{"compound": "rhombohedral Ba2Pd6SiB", "space_group": "R-3m", "method": "r²SCAN", "electric field gradient Vzz at Ba [×10²¹ V/m²]": -2.87, "EFG asymmetry (Ba)": 0.00, "absolute value of the nuclear quadrupole coupling constant of barium [MHz]": 16.4, "highest nuclear quadrupole resonance frequency of barium [MHz]": 8.19, "electric field gradient Vzz at Pd [×10²¹ V/m²]": -8.51, "EFG asymmetry (Pd)": 0.04}
{"compound": "Cs3Rb2AgSb2", "space_group": "R-3m", "method": "r²SCAN", "lowest zone-center optical phonon frequency (negative if imaginary) [cm-1]": 31.48, "direction-averaged optical dielectric constant": 6.049, "polarization-averaged long-wavelength refractive index": 2.459}
{"compound": "Mg2ZrSn", "space_group": "P4/mmm", "method": "r²SCAN", "magnitude of the Zr spin magnetic moment with spin-orbit coupling [μ_B]": 0.37}
{"compound": "RuIr3O8", "space_group": "Immm", "method": "r²SCAN", "computed energy gap [eV]": 0.00}
{"compound": "monoclinic MgBe2S3", "space_group": "Cc", "system": "holmium-on-magnesium substitution (Ho_Mg), in the growth environment that most promotes this defect", "method": "r2SCAN with HSE06 band edges", "remark": "further charges may be stable", "formation energy in the +1 charge state with the Fermi level at the valence band maximum [eV]": -0.97, "formation energy in the 0 charge state with the Fermi level at the valence band maximum [eV]": 2.42, "formation energy in the -1 charge state with the Fermi level at the valence band maximum [eV]": 6.82}
{"compound": "monoclinic Cu2HgSnSeS3", "space_group": "Cm", "system": "fluorine-on-sulfur substitution (F_S), Wyckoff position 2a (0.89, 0, 0.77)", "method": "r2SCAN with HSE06 band edges", "remark": "further charges may be stable", "transition level (+/-) above Ev [eV]": 0.57, "transition level (+/-) below Ec [eV]": 0.05}
{"compound": "P63/mmc Ru(0001) on Pnma YAlO3(110)", "method": "r2SCAN+rVV10 with HSE06 band edges", "remark": "this method failed a lab check: a barrier's change between two metals on one substrate", "ΦBn [eV]": 3.44, "ΦBp [eV]": 3.92}
{"compound": "tetragonal ordered Mg0.25Hg0.5Cd0.25Te", "space_group": "I-42m", "method": "r2SCAN and r2SCAN+rVV10", "ordinary refractive index": 3.003, "nc": 2.948}
{"compound": "orthorhombic ZrTi2O", "space_group": "Cmmm", "method": "r²SCAN", "bulk modulus [GPa]": 152}
{"compound": "monoclinic AgMgInSe3", "space_group": "Cm", "method": "r2SCAN+rVV10", "specific heat at constant volume at 298 K [J/g·K]": 0.293}
{"compound": "orthorhombic Sc6PtCu5 (010) surface", "space_group": "Cmmm", "system": "6.8 Å thin film", "method": "WC", "density of states N(E) averaged over approximately EF ± 0.2 eV [states/eV per atom]": 0.893}
{"compound": "kesterite CZGeS", "method": "revPBE", "mean atomic volume [A^3/atom]": 19.6}